DFT results

Crystal	Symmetry	System	Functional	Remark	Electron work function [eV]
AgCu₄Zr(100) surface	F4̄3m	outermost layer Ag, subsurface 2 Cu	r2SCAN	-	4.37
AlTcHf₂(111) surface	Fm3̄m	-	r2SCAN	-	4.10
Pd4GaGe	Pnma	(001) surface	r2SCAN	-	4.61
V3S4	C2/m	(100) surface, ending in S over V	r2SCAN	-	5.89
In₅Cu(100) surface	I4/mcm	10.4 Å film	HSE06	-	4.03
NiHf₃Sb₇(101) surface	Pnma	outermost layer Sb, subsurface Sb and Sb	r2SCAN	-	4.53
CoW₂B₂(011) surface	Immm	outermost layer Co, subsurface WB	r2SCAN	-	4.55
Sc₂SeS(011̄2) surface	R3m	outermost layer Sc, subsurface S, Sc and Se	r2SCAN	-	3.14
In₄Sr₄Ba₅(110) surface	I4/m	outermost layer Ba, subsurface Ba	r2SCAN	-	2.12
TiVO4	Pmma	(100) surface, 7.6 Å film	HSE06	doubtful: the run may have ended in a false, metastable or unconverged electronic or spin state	5.55
Ti₂Hf(112̄2) surface	P6/mmm	-	r2SCAN	-	3.80
AuSrP(112̄0) surface	P6̄m2	6.4 Å film	vdW-DF2	doubtful	3.36
Cr₂AlSe₄(111) surface	Fd3̄m	outermost layer Cr, subsurface Al	r2SCAN	-	3.80
Pt₃Mg(111) surface	Pm3̄m	-	PBEsol	-	4.91
MgZr3PdPt2Al2	Amm2	(011) surface, ending in Mg over ZrAl	r2SCAN	-	3.43
W₉Nb(103) surface	P2/m	-	r2SCAN	-	4.78